We ran N12 on the (010) CdTlBr3 surface (space group #62) (t_film = 8.2 Å) (remark: doubtful: a label or description may not fit the structure that was computed) and found that its surface electron affinity is 2.74 eV. We ran PBEsol+U on the (110) surface of K2NiF6 (space group Fm-3m) (5.7 Å film) and found that its surface electron affinity is 5.95 eV. When the (001) surface of Ba2CaMgAl2F14 (space group C2/c) (ending in F over Mg, from the bulk band edges) is calculated with DFT-r2SCAN, the surface electron affinity is 0.59 eV. We ran DFT-HSE06 on the (20-1) diantimony trisulfide surface (space group #12) (top layer SbS, then SbS and S, from the bulk band edges) and found that its surface electron affinity is 3.53 eV.